Computed values

DD-RSH-CAM predicts that Li on Cd's site in CdZn4Se5 in R3m (remark: further charges may be stable) has a (0/-1) level relative to the valence band maximum of 0.53 eV and a (0/-1) level's depth below the conduction band minimum of 1.92 eV.

r2SCAN meta-GGA predicts that ZrAgZn in #187 has a second-order elastic constant C11 of 206 GPa, a second-order elastic constant C12 of 73.7 GPa, a second-order elastic constant C13 of 68.9 GPa, a second-order elastic constant C33 of 164 GPa and a second-order elastic constant C44 of 23.4 GPa.

r2SCAN meta-GGA gives Ni2GeP in Pnma a real part of the relative permittivity at 633 nm of -6.4 and an imaginary part of the relative permittivity at 633 nm of 20.

SevenNet-l3i5 (machine-learned potential) predicts that TaW3 in Immm has an atomic volume of 16 A^3/atom.

r2SCAN meta-GGA predicts that Nb6VRu5 in Cmmm has a ⟨q_Bader⟩(Nb) of 0.96 e, a ⟨q_Bader⟩(V) of 0.32 e and a ⟨q_Bader⟩(Ru) of -1.21 e.

r2SCAN meta-GGA predicts that RuRh2Pt in #119 has a calculated energy gap including spin-orbit interaction of 0.00 eV.

r2SCAN meta-GGA predicts that Ba2SnIr3O12 in #5 has an electron mass 20° off the ab-plane normal of 1.5 m0, an electron effective mass me* along the b direction of 3.1 m0 and a [10−1]-direction electron mass of 18 m0.

LAK predicts that Ag2CuAl2 in #139 has a density of states within about 0.2 eV of the Fermi energy of 0.275 states/eV per atom.

HSE06 hybrid DFT predicts that La on Hf's site in HfSiO4 in I41/amd (remark: shallow levels aren't counted) has a highest stable charge state of 1 e and a lowest stable charge state of -1 e.

r2SCAN meta-GGA gives Ti6FeSi2 in P-62m a ⟨q_Bader⟩(Ti) of 1.03 e, a ⟨q_Bader⟩(Fe) of -2.26 e and a ⟨q_Bader⟩(Si) of -1.95 e.

r2SCAN meta-GGA predicts that ScFe4B in P6/mmm has a second-order elastic constant C11 of 274 GPa, a second-order elastic constant C12 of 102 GPa, a second-order elastic constant C13 of 98.3 GPa, a second-order elastic constant C33 of 321 GPa and a second-order elastic constant C44 of 88.5 GPa.

r2SCAN meta-GGA predicts that La2Rh4PdSb3 in P-4m2 has a ⟨q_Bader⟩(La) of 1.60 e, a ⟨q_Bader⟩(Rh) of -0.72 e, a ⟨q_Bader⟩(Pd) of -0.43 e and a ⟨q_Bader⟩(Sb) of 0.04 e.

r2SCAN+rVV10 predicts that CsCl2 in #139 has a principal EFG component Vzz at the Cs site of 3.71 ×10²¹ V/m², an electric field gradient asymmetry η at the cesium nucleus of 0.00, a Cs quadrupolar coupling magnitude of 0.308 MHz and a highest ν_NQR(Cs) of 0.066 MHz.

PET-OMAD-S (machine-learned potential) gives CdZn2SSe2 in #8 a lowest optical phonon frequency at Γ (imaginary shown as negative) of 51.00 cm^-1.

r2SCAN meta-GGA gives CuMnHfS4 in #74 a vibrational free energy F_vib at T = 50 K of 37 meV per atom, a vibrational free energy F_vib at T = 100 K of 33 meV per atom, a vibrational free energy F_vib at T = 200 K of 17 meV per atom, a vibrational free energy F_vib at T = 298 K of -10 meV per atom, a vibrational free energy F_vib at T = 600 K of -135 meV per atom and a vibrational free energy F_vib at T = 1000 K of -359 meV per atom.

SevenNet-0 (machine-learned potential) predicts that MgCdS2 in R-3m has a lowest optical phonon frequency at Γ (imaginary shown as negative) of 56.70 cm^-1.

r2SCAN meta-GGA predicts that V4NiPt5 in P4/mmm has a bulk modulus B of 225 GPa.

PBE0 predicts that AlI3 in #14 has a calculated min. direct gap of 5.13 eV.

r2SCAN meta-GGA predicts that YAgOS in #54 (remark: has imaginary modes) has a min. phonon freq. (imag. as negative) of -11 cm^-1 and a highest lattice vibrational frequency of 613 cm^-1.

r2SCAN+rVV10 predicts that Dy6H8O3Cl4 in #156 has a smallest energy separation to the next band among states near the valence band maximum of 0.12 eV, a smallest principal effective mass of holes of 0.24 m0, a splitting between the spin-up and spin-down valence band maxima of 0.00 eV and an energy separation between the highest and second-highest valence bands at the VBM k-point of 0.12 eV.

r2SCAN meta-GGA predicts that Cu3MoO3F3 in #146 has a nearest-neighbour bond length d(Mo–O) of 1.82 Å, a nearest-neighbour bond length d(Cu–O) of 1.93 Å and a nearest-neighbour bond length d(Cu–F) of 2.02 Å.

r2SCAN meta-GGA predicts that Y2ZnGe2 in #12 has a second-order elastic constant C44 of 61.8 GPa, a second-order elastic constant C55 of 48.5 GPa, a second-order elastic constant C66 of 53.4 GPa, a second-order elastic constant C15 of -7.7 GPa, a second-order elastic constant C25 of 3.5 GPa and a second-order elastic constant C35 of -1.8 GPa.

r2SCAN+rVV10 gives Rb3PbPu3S8 in R-3m a nearest-neighbour bond length d(Pu–S) of 2.72 Å, a nearest-neighbour bond length d(Pb–S) of 2.93 Å and a nearest-neighbour bond length d(Rb–S) of 3.32 Å.

Boltzmann equation in r2SCAN gives LiSnP in #166 (remark: without scattering by electrons; metallic, and in good metals electrons carry most of the heat; the lattice part leaves out scattering by electrons, so may be too high) a κL,max/κL,min at 300 K (r2SCAN, BTE) of 1.45, a vdW-corrected r2SCAN phonon thermal conductivity κph in the direction of poorest heat conduction at 300 K of 2.59 W/m-K and an average κL at 300 K (BTE, r2SCAN) of 3.36 W/m-K.